Calculated properties

Crystal  Space group  Method  Result
Zr2Se3  Cc  r²SCAN  mean Bader charge (Zr) 1.80 e; mean Bader charge (Se) -1.20 e
InGaTe3  Cc  r²SCAN+rVV10  mean Bader charge (In) 0.79 e; mean Bader charge (Ga) 0.67 e; mean Bader charge (Te) -0.49 e
C₁₆H₁₀Fe₄O₁₂S₄  P1̄, triclinic  r²SCAN+rVV10  mean Bader charge (Fe) 0.79 e; mean Bader charge (H) 0.05 e; mean Bader charge (C) 0.74 e; mean Bader charge (O) -1.19 e; mean Bader charge (S) -0.30 e
Nb₅GaAs₂  I4/mcm, tetragonal  r²SCAN  mean Bader charge (Nb) 0.72 e; mean Bader charge (Ga) -0.89 e; mean Bader charge (As) -1.36 e
NpPuS3  Pnma  r²SCAN  mean Bader charge (Np) 1.88 e; mean Bader charge (Pu) 1.78 e; mean Bader charge (S) -1.22 e
SrSeF6  R-3m  r²SCAN  mean Bader charge (Sr) 1.79 e; mean Bader charge (Se) 2.35 e; mean Bader charge (F) -0.69 e
Y3Ag4ScS8  R-3m  r²SCAN+rVV10  mean Bader charge (Ag) 0.50 e; mean Bader charge (Y) 2.02 e; mean Bader charge (Sc) 1.89 e; mean Bader charge (S) -1.24 e
LiAgZrSe₃  P2₁/m, monoclinic  r²SCAN  mean Bader charge (Li) 0.91 e; mean Bader charge (Ag) 0.21 e; mean Bader charge (Zr) 2.03 e; mean Bader charge (Se) -1.05 e
BaRe2O8·H2O  P-1  r²SCAN  mean Bader charge (Ba) 1.74 e; mean Bader charge (Re) 2.95 e; mean Bader charge (O) -0.99 e; mean Bader charge (H) 0.62 e
ZnPtO₃  R3̄, rhombohedral  r²SCAN  mean Bader charge (Zn) 1.38 e; mean Bader charge (Pt) 1.60 e; mean Bader charge (O) -0.99 e
BaY2Cl8  C2/c  r²SCAN+rVV10  mean Bader charge (Ba) 1.63 e; mean Bader charge (Y) 2.18 e; mean Bader charge (Cl) -0.75 e
Mn₂FeAl₃  P4/mmm, tetragonal  r²SCAN  mean Bader charge (Mn) -0.67 e; mean Bader charge (Fe) -0.94 e; mean Bader charge (Al) 0.76 e
InSnTe₃  C2/m, monoclinic  r²SCAN+rVV10  mean Bader charge (In) 0.83 e; mean Bader charge (Sn) 0.77 e; mean Bader charge (Te) -0.53 e
LiPtH₂F₈  P1̄, triclinic  r²SCAN+rVV10  mean Bader charge (Li) 0.92 e; mean Bader charge (Pt) 2.30 e; mean Bader charge (H) 0.76 e; mean Bader charge (F) -0.59 e
Hf₂ZnN  Cmcm, orthorhombic  r²SCAN  mean Bader charge (Hf) 1.47 e; mean Bader charge (Zn) -0.94 e; mean Bader charge (N) -2.00 e
Au₄Zn₂Sn₃  C2/m, monoclinic  r²SCAN  mean Bader charge (Au) -0.67 e; mean Bader charge (Zn) 0.44 e; mean Bader charge (Sn) 0.60 e
C₂₄H₂₂Br₆N₄O₂Pt  P1̄, triclinic  r²SCAN+rVV10  mean Bader charge (N) -1.34 e; mean Bader charge (H) 0.24 e; mean Bader charge (Pt) 0.70 e; mean Bader charge (C) 0.17 e; mean Bader charge (O) -1.23 e; mean Bader charge (Br) -0.38 e
tantalum diselenide  Pm, monoclinic  r²SCAN+rVV10  mean Bader charge (Ta) 1.64 e; mean Bader charge (Se) -0.82 e
Zr3RhPt2ZnIn2  Amm2  r²SCAN  mean Bader charge (Zr) 1.69 e; mean Bader charge (Rh) -1.23 e; mean Bader charge (Pt) -1.93 e; mean Bader charge (Zn) -0.06 e; mean Bader charge (In) 0.05 e
Fe₂AlSi  Fm3̄m, cubic  r²SCAN  mean Bader charge (Fe) -1.10 e; mean Bader charge (Al) 2.22 e; mean Bader charge (Si) -0.02 e
Ho(OH)2Cl  P21/m  r²SCAN+rVV10  mean Bader charge (Ho) 2.25 e; mean Bader charge (O) -1.33 e; mean Bader charge (H) 0.59 e; mean Bader charge (Cl) -0.77 e
YVN2  P63/mmc  r²SCAN  mean Bader charge (Y) 1.84 e; mean Bader charge (V) 1.61 e; mean Bader charge (N) -1.73 e
Mg₂ZnIn₃  Cm, monoclinic  r²SCAN  mean Bader charge (Mg) 1.44 e; mean Bader charge (Zn) -0.69 e; mean Bader charge (In) -0.73 e
Ti5Al11  P4mm  r²SCAN  mean Bader charge (Ti) 0.83 e; mean Bader charge (Al) -0.38 e